First-principles data

Compound; Space group; Method; Remark; Total magnetic moment [μB per formula unit]
Cs2Cu3ZrF12; R-3m, No. 166; HSE06; -; 1.00
ScTiIn; Cmcm; r²SCAN; other calculations of this phase find no net moment; 2.06
Ca2MnNiSi2; P4/nmm, No. 129; r²SCAN; -; 0.00
Dy5Lu3Ir2In2; F-43m, No. 216; r²SCAN; 4f moments left out; 0.00